Computed values

crystal	space group	case	theory	remark	result
Sn$_{6}$AuCo	R$\bar{3}$, no. 148	-	r²SCAN+rVV10	-	average DOS within approximately ±0.4 eV of the Fermi level 0.480 states/eV per atom
AuCu$_{3}$La$_{2}$As$_{4}$	C222, no. 21	Pd on the Cu site (4-fold site), 1 of 9 replaced	GGA-PBEsol	-	average DOS within approximately ±0.4 eV of the Fermi level 0.241 states/eV per atom
PbO$_{2}$ (lead(IV) oxide)	Pnma, no. 62	Pt on the Pb site, 1 of 8 replaced	r²SCAN	doubtful: the average over energy may be far from the value at the Fermi level itself, and can even change the other way	average DOS within approximately ±0.4 eV of the Fermi level 0.208 states/eV per atom
Al$_{5}$Ag	P3m1, no. 156	-	optB88-vdW	-	average DOS within approximately ±0.4 eV of the Fermi level 0.372 states/eV per atom
Sn$_{5}$Te$_{6}$	C2/m, no. 12	In on the Sn site (site 1 of 3), 1 of 15 replaced	EV93	-	average DOS within approximately ±0.4 eV of the Fermi level 0.466 states/eV per atom
SnAgNb$_{4}$C$_{2}$	P$\bar{6}$m2, no. 187	neutral Sn self-interstitial, calculated in a cell of 32 atoms	HSE	-	average DOS within approximately ±0.4 eV of the Fermi level 0.345 states/eV per atom
Ca4Cu	Pm-3m	neutral O interstitial, 40-atom cell	GGA-PBEsol	doubtful	average DOS within approximately ±0.4 eV of the Fermi level 0.932 states/eV per atom
SrMg6Ga2	P4/mmm	-	GGA-PBEsol	-	average DOS within approximately ±0.4 eV of the Fermi level 0.388 states/eV per atom; polycrystalline shear modulus in the Voigt-Reuss-Hill approximation 24.54 GPa; VRH Young's modulus 61.26 GPa; elastic constant C$_{11}$ 72.35 GPa; elastic constant C$_{12}$ 17.08 GPa; elastic constant C$_{13}$ 33.11 GPa
Hf2CoAl3	P63/mmc	neutral Hf vacancy, 36-atom cell	r²SCAN	-	average DOS within approximately ±0.4 eV of the Fermi level 0.615 states/eV per atom; spin polarization near the Fermi level 12.79 %; maximum site-projected spin moment 1.168 μB
In$_{2}$V$_{3}$Ti	Amm2, no. 38	-	DFT-LDA	-	average DOS within approximately ±0.4 eV of the Fermi level 1.148 states/eV per atom
ZnCu$_{2}$Zr$_{2}$	P4/mbm, no. 127	-	DFT-LDA	-	average DOS within approximately ±0.4 eV of the Fermi level 0.934 states/eV per atom
Ca2PtPdSn4	Amm2	Au substituting for Pd, 1 in 4	optB88-vdW	-	average DOS within approximately ±0.4 eV of the Fermi level 0.347 states/eV per atom
Zr$_{3}$HfSeTe$_{7}$	Pm, no. 6	-	rVV10	-	average DOS within approximately ±0.4 eV of the Fermi level 0.303 states/eV per atom; polycrystalline shear modulus in the Voigt-Reuss-Hill approximation 19.12 GPa; VRH Young's modulus 47.17 GPa; isotropic Poisson ratio (VRH) 0.233
Ba2CuPoO6	Fm-3m	neutral Cu-on-Po antisite, 40-atom cell	MS-B86bl	-	average DOS within approximately ±0.4 eV of the Fermi level 0.317 states/eV per atom
TiTe2	P63mc	-	rev-vdW-DF2	-	average DOS within approximately ±0.4 eV of the Fermi level 0.532 states/eV per atom
TiF (titanium monofluoride)	-	Br on the F site in a sheet, 1 of 18 replaced	GGA-PBEsol	-	average DOS within approximately ±0.4 eV of the Fermi level 0.406 states/eV per atom
PtV$_{3}$Zr$_{2}$	P6$_{3}$/mmc, no. 194	neutral vanadium-on-Zr antisite, calculated in a cell of 36 atoms	r²SCAN	-	average DOS within approximately ±0.4 eV of the Fermi level 0.934 states/eV per atom
Sn$_{4}$NiMn	I422, no. 97	-	revTPSS	-	average DOS within approximately ±0.4 eV of the Fermi level 0.604 states/eV per atom; spin polarization near the Fermi level -20.84 %; maximum site-projected spin moment 2.933 μB
Mg2NbIn	P4/mmm	neutral Mg-on-In antisite, 32-atom cell	GGA-PBEsol	-	average DOS within approximately ±0.4 eV of the Fermi level 0.423 states/eV per atom
Ga$_{7}$PBi$_{6}$	I$\bar{4}$m2, no. 119	-	DFT-LDA	-	average DOS within approximately ±0.4 eV of the Fermi level 0.141 states/eV per atom
AlLa	Cmcm, no. 63	-	r²SCAN+SOC	-	average DOS within approximately ±0.4 eV of the Fermi level 0.621 states/eV per atom
MoTiSi$_{4}$C$_{6}$	Pmm2, no. 25	-	DFT-LDA	-	average DOS within approximately ±0.4 eV of the Fermi level 0.234 states/eV per atom
MgCdScN	P2/c	2 + 2 superlattice	r²SCAN+D3(BJ)	-	average DOS within approximately ±0.4 eV of the Fermi level 0.576 states/eV per atom
CoHfAs	Pnma, no. 62	neutral H in an interstitial position, calculated in a cell of 24 atoms	r²SCAN+rVV10	-	average DOS within approximately ±0.4 eV of the Fermi level 0.448 states/eV per atom
Sr4La4Sb3As	Amm2	-	GGA-PBEsol	-	average DOS within approximately ±0.4 eV of the Fermi level 0.790 states/eV per atom
FeNa$_{6}$S$_{4}$	P6$_{3}$mc, no. 186	Bi on the Fe site, 1 of 4 replaced	GGA-PBEsol	-	average DOS within approximately ±0.4 eV of the Fermi level 0.268 states/eV per atom; spin polarization near the Fermi level -85.46 %; M$_{tot}$ per cell 11.02 μB; maximum site-projected spin moment 3.028 μB
Pt$_{2}$Mo$_{5}$Ti	P$\bar{4}$m2, no. 115	neutral missing Ti atom, calculated in a cell of 32 atoms	r²SCAN	-	average DOS within approximately ±0.4 eV of the Fermi level 0.932 states/eV per atom
L21 AlCo$_{2}$Ti	-	Mn on the Ti site, 1 of 8 replaced	DFT-LDA	-	average DOS within approximately ±0.4 eV of the Fermi level 0.679 states/eV per atom; spin polarization near the Fermi level 22.02 %; M$_{tot}$ per cell 9.605 μB; maximum site-projected spin moment 2.794 μB
AlB2-type titanium diboride	-	Rh on the Ti site, 1 of 8 replaced	WC	-	average DOS within approximately ±0.4 eV of the Fermi level 0.239 states/eV per atom
AlPtCoTi	Pmma, no. 51	-	WC	doubtful: the average over energy may be far from the value at the Fermi level itself, and can even change the other way	average DOS within approximately ±0.4 eV of the Fermi level 0.762 states/eV per atom
RuZr$_{5}$Sb$_{3}$	P6$_{3}$/mcm, no. 193	-	BEEF-vdW	-	average DOS within approximately ±0.4 eV of the Fermi level 0.793 states/eV per atom
RhIr	R$\bar{3}$m, no. 166	neutral missing Ir atom, calculated in a cell of 32 atoms	HSE	-	average DOS within approximately ±0.4 eV of the Fermi level 0.801 states/eV per atom